Cr1 Fe4 Pt18 V1 (I4/mmm) by DFT (PBEsol) (remark: not the ground state) → volume of the conventional unit cell (48 atoms) 691.0 Å³
Ga2AlInAs3Sb (Pmm2) by DFT (PBEsol) → volume of the conventional unit cell 203.2 Å³, number of formula units Z 1
Pd3 Ta1 Ti4 (P4/mmm) by DFT (PBEsol) → volume of the conventional unit cell 124.9 Å³, number of atoms in the cell 8, volume per atom 15.61 Å³
CuPt-type Ga2AsSb by PET-OMAD-S (machine-learned potential) → volume of the conventional unit cell (hexagonal axes) 306.9 Å³, number of formula units Z 3, volume per atom 25.57 Å³
Bi2 Cl1 Er1 O4 (P4/mmm) by DFT (PBE) → volume of the conventional unit cell 136.5 Å³, number of atoms in the cell 8, volume per atom 17.06 Å³
Bi1 O6 Re2 (C2/c) by r2SCAN meta-GGA → volume of the conventional unit cell 438.5 Å³, number of atoms in the cell 36
S4 Sc2 Sr1 (I422) by DFT (PBEsol) → volume of the conventional unit cell (Z = 2) 348.8 Å³, volume per atom 24.92 Å³
ScTiH4 (R-3m) by DFT (PBEsol) → volume of the conventional unit cell (hexagonal axes) 140.5 Å³, number of formula units Z 3
O7 P2 Zn2 (Pmn21) by r2SCAN meta-GGA → volume of the conventional unit cell 345.2 Å³, number of atoms in the cell 22
S1 Se4 Sn1 Zn4 (R3m) by MACE-MPA-0 (machine-learned potential) → volume of the conventional unit cell (hexagonal axes, Z = 3) 753.1 Å³, volume per atom 25.10 Å³
Au3 Pd7 (C2/m) by DFT (PBEsol) → volume of the conventional unit cell 304.8 Å³, number of formula units Z 2
C1 F5 N1 O1 (P1) by rev-vdW-DF2 → volume of the conventional unit cell 117.1 Å³, number of formula units Z 1